[r²SCAN+U+rVV10] CsTi2Cl7 (I4_1/amd, No. 141): magnetic moment = 0.00 μB per formula unit